Formula & Symmetry & System & Method & Index of refraction n at a wavelength of 589 nm accounting for electron-hole attraction \\
\hline
lutetium scandium aluminum oxide Lu$_{2}$ScAlO$_{6}$ & C2/m, no. 12 & uniaxial strain ∥ [010]: +3% & HSE06+BSE & 2.129 \\
magnesium cadmium zinc oxide Mg$_{5}$CdZn$_{2}$O$_{8}$ & P4/mmm, no. 123 & - & G0W0+BSE & 1.951 \\